First-principles data

With optB88-vdW, we obtain for a freestanding sheet of Sr2TeBr2 (space group #166) (3-layer) an energy of cleavage of 0.22 J/m².
Calculations on lanthanum platinum gold antimonide (La2Pt3AuSb4) (space group #115) with DFT-r2SCAN yield an average interband ε₂ between 800 and 2500 nm of 34.
With DFT-r2SCAN, we obtain for the Ca-Ir-Sn compound CaIrSn (space group #189) an ε″ (interband, 3 eV) of 9.9 and an ε″ (interband, 5 eV) of 7.0.
With DFT-r2SCAN, we obtain for La3AgAl3Ge2 (space group P-62m) a ⟨V_Bader⟩(La) of 23.1 Å3, a ⟨V_Bader⟩(Ag) of 26.0 Å3, a ⟨V_Bader⟩(Al) of 18.9 Å3 and a ⟨V_Bader⟩(Ge) of 29.0 Å3.
With r2SCAN+rVV10, we obtain for copper neptunium chloride (CuNpCl6) (space group #12) a Cu-projected spin moment magnitude from a calculation with spin-orbit coupling of 0.55 Bohr magnetons, a Np-projected spin moment magnitude from a calculation with spin-orbit coupling of 2.66 Bohr magnetons and a total spin moment (SOC included) of 1.88 μB per formula unit.
With r2SCAN+rVV10, we obtain for P4/mbm V3B2(100) on P-4m2 Ga2AsP(100) [zincblende (110)] a d_min (film–substrate) of 1.91 Å and an interface dipole of -0.935 eV.
With DFT-r2SCAN, we obtain for strontium gold copper silicide (SrAuCuSi2) (space group #119) an enthalpy of formation of -0.45 eV atom⁻¹.
Calculations on lorandite (TlAsS2) with vdW-DF-cx yield an a of 6.043 Å, a cell length b of 11.287 Å, a cell length c of 12.150 Å and a ∠(a, c) of 104.46 degrees.
With DFT-r2SCAN, we obtain for chalcopyrite-type LiPN2 (at a temperature of 600 K) a κL along a of 18 W/(m·K), a lattice contribution to the b-axis thermal conductivity of 18 W/(m·K) and a κ_lat (c axis) of 20 W/(m·K).
Calculations on CsEu(SO4)2 (space group #147) with r2SCAN shifted to the HSE06 gap yield an ordinary refractive index at 589 nm of 1.63 and a c-axis refractive index at 589 nm of 1.66.
With DFT-r2SCAN, we obtain for cristobalite-type PON (space group #24) a CBM effective mass of 0.77 m₀.
With r2SCAN+U+rVV10, we obtain for cesium zinc iron oxide (Cs6ZnFeO5) (space group #8) a me* (DOS) of 0.47 m₀, a conduction-band effective DOS at 300 K of 8e+18 cm^-3, an energy separation to the next conduction band of the same spin of 0.42 eV, a hole effective mass mh* of 39 m₀, a density of states effective mass of holes of 14 m₀ and a valence band effective density of states Nv at 300 K of 1.4e+21 cm^-3.
With DFT-r2SCAN, we obtain for CrSbS (space group #198) a Cr-projected ⟨ωph⟩ of 215 cm^-1, a Sb-projected ⟨ωph⟩ of 129 cm^-1 and a S-projected ⟨ωph⟩ of 253 cm^-1.
Calculations on the 119Sn Mössbauer spectrum of MnSn2SbSe5 (space group #36) with r2SCAN+rVV10 yield a ⟨δ⟩ relative to CaSnO3 or SnO2 of 3.49 mm/s.
Calculations on Au(001) on YVO4(100) (zircon structure) with r2SCAN+rVV10 (remark: this method failed a lab check: a work of adhesion's change between two substrates) yield an interface separation energy of 0.61 J/m², a work of adhesion Wad (at most 2γ_metal) of 0.61 J/m² and a contact angle of 124 degrees.
With PET-OMat-S (machine-learned potential), we obtain for the Ta-W compound Ta5W (space group #2) a maximum zone-centre phonon frequency ω_max of the modelled cell of 159.1 cm^-1.